Computed values

Cd3HgSe2Te2 (P3m1)
functional: vdW-DF3-opt1
unit cell volume: 251.8 Å³
number of atoms in the cell: 8

CdGa4As4Se (R3m)
functional: PET-OMat-S+D3(BJ) (machine-learned potential)
unit cell volume (hexagonal axes, 30 atoms): 718.8 Å³

LiO4I (I4_1/a)
functional: DFT (r2SCAN)
unit cell volume (Z = 4): 293.3 Å³

Y2CS (R3m)
functional: hybrid DFT (HSE06)
unit cell volume (hexagonal axes): 227.4 Å³
number of formula units Z: 3
volume per atom: 18.95 Å³

Os2Rh (Cmcm)
functional: DFT (r2SCAN)
unit cell volume: 166.3 Å³
number of formula units Z: 4

anti-NiAs-type niobium mononitride
functional: DFT (PBEsol)
unit cell volume: 41.75 Å³
number of atoms in the cell: 4

Sc4AlN5 (C2/m)
functional: PET-MAD-S 1.6+D3(BJ) (machine-learned potential)
unit cell volume (20 atoms): 211.3 Å³

V4Al3 (I4/mmm)
functional: rSCAN
unit cell volume (14 atoms): 198.4 Å³

NiAs-type ZrTe (P63/mmc)
functional: r²SCAN+rVV10
unit cell volume (4 atoms): 95.68 Å³
volume per atom: 23.92 Å³

Mg6ZnSn (Amm2)
functional: PET-MAD-S 1.6 (machine-learned potential)
unit cell volume (16 atoms): 343.0 Å³

NdGaSb2 (I-42d)
functional: r²SCAN+rVV10
unit cell volume: 845.8 Å³
number of formula units Z: 8

monocalcium aluminate (CaAl2O4) (Fd-3m)
functional: r²SCAN+rVV10
unit cell volume (56 atoms): 599.2 Å³
volume per atom: 10.70 Å³

KSnI2Br (P4/mmm)
functional: AM05
unit cell volume (Z = 1): 221.3 Å³
volume per atom: 44.26 Å³

YZr5In6 (Immm)
functional: DFT (r2SCAN)
unit cell volume (Z = 2): 541.9 Å³

mercury(II) iodide nitrate (Hg(NO3)I) (Pnma)
functional: r²SCAN+rVV10
unit cell volume: 478.6 Å³
number of atoms in the cell: 24
volume per atom: 19.94 Å³

FeOsAl4 (Pmc21)
functional: PET-OMat-S (machine-learned potential)
unit cell volume (Z = 2): 163.9 Å³

Ca4CoNi2C5 (C2/m)
functional: DFT (r2SCAN)
unit cell volume: 374.4 Å³
number of atoms in the cell: 24
volume per atom: 15.60 Å³

Cs2LiNbO4 (Cmc2_1)
functional: DFT (r2SCAN)
unit cell volume (Z = 4): 653.1 Å³

half-Heusler ScPtSb
functional: DFT (LDA)
unit cell volume: 244.5 Å³
number of formula units Z: 4

LiPtGa2 (Fm-3m)
functional: DFT (PBE)
unit cell volume (16 atoms): 237.6 Å³

Ga3AlP4 (P3m1)
functional: PET-OMat-S (machine-learned potential)
unit cell volume: 167.2 Å³
number of formula units Z: 1

Zr5N4 (P-3m1)
functional: DFT (r2SCAN)
unit cell volume: 121.1 Å³
number of formula units Z: 1

TaNbWMo (I4/mmm)
functional: r²SCAN+SOC
unit cell volume (16 atoms): 267.4 Å³

layered perovskite distrontium ruthenate
functional: PET-OMat-S (machine-learned potential)
unit cell volume (Z = 2): 195.9 Å³